* AgAlTe2 in I-42d, +1.6% uniaxial strain along [110], other dimensions held: DFT (PBEsol) strain energy per atom 1.835 meV/atom, uniaxial normal stress (compression negative) 1.217 GPa
* AgIn<sub>6</sub>La in Cmmm, orthorhombic: r2SCAN meta-GGA resistivity–mean free path product along the worst axis 17.0 ×10⁻¹⁶ Ω m²